At the r2SCAN level, orthorhombic barium disilicide (at T = 300 K) shows a frequency below which heat is carried in 100 nm grains (50%) of 38 cm-1 and a frequency below which heat is carried in 100 nm grains (90%) of 86 cm-1. At the r2SCAN+U level, nickel(II) tungstate (No. 12) (at T = 600 K) shows a frequency below which heat is carried in 100 nm grains (50%) of 61 cm-1 and a frequency below which heat is carried in 100 nm grains (90%) of 235 cm-1. According to r2SCAN, PbFCl-type lanthanum fluoride sulfide (at T = 300 K) has a frequency below which heat is carried in 100 nm grains (50%) of 83 cm-1 and a frequency below which heat is carried in 100 nm grains (90%) of 209 cm-1. According to r2SCAN, Mg5CdO6 (No. 12) (at T = 300 K) has a frequency below which heat is carried in 100 nm grains (50%) of 123 cm-1 and a frequency below which heat is carried in 100 nm grains (90%) of 362 cm-1. According to r2SCAN, ScIn(PO4)2 (No. 119) (at T = 300 K) has a frequency below which heat is carried in 100 nm grains (50%) of 107 cm-1 and a frequency below which heat is carried in 100 nm grains (90%) of 298 cm-1. At the r2SCAN level, LaP5 (P21/m) (at 600 K) shows a frequency below which heat is carried in 100 nm grains (50%) of 65 cm-1 and a frequency below which heat is carried in 100 nm grains (90%) of 172 cm-1. At the r2SCAN level, Gd3MnGaS7 (No. 173) (at T = 600 K) shows a frequency below which heat is carried in 100 nm grains (50%) of 37 cm-1 and a frequency below which heat is carried in 100 nm grains (90%) of 90 cm-1. According to r2SCAN, BaGaPO (No. 156) (at T = 600 K) has a frequency below which heat is carried in 100 nm grains (50%) of 63 cm-1 and a frequency below which heat is carried in 100 nm grains (90%) of 166 cm-1. At the r2SCAN level, europium stannate pyrochlore (at T = 300 K) shows a frequency below which heat is carried in 100 nm grains (50%) of 71 cm-1 and a frequency below which heat is carried in 100 nm grains (90%) of 219 cm-1. According to r2SCAN, BaZrSi3O9 (P-6c2) (at 300 K) has a frequency below which heat is carried in 100 nm grains (50%) of 77 cm-1 and a frequency below which heat is carried in 100 nm grains (90%) of 348 cm-1. According to r2SCAN, GdBi2AuO6 (P2/m) (at 300 K) has a frequency below which heat is carried in 100 nm grains (50%) of 57 cm-1 and a frequency below which heat is carried in 100 nm grains (90%) of 256 cm-1. According to r2SCAN, RbSbO2 (C2/c) (at 300 K) has a frequency below which heat is carried in 100 nm grains (50%) of 51 cm-1 and a frequency below which heat is carried in 100 nm grains (90%) of 349 cm-1.